Simulation summary

Pt7Cu (Fm-3m)
functional: HISS
volume of the unit cell (Z = 4): 467.9 Å³

InTi4C2S (P-6m2, #187)
functional: r2SCAN
unit-cell volume: 110.0 Å³
number of atoms in the cell: 8
volume per atom: 13.75 Å³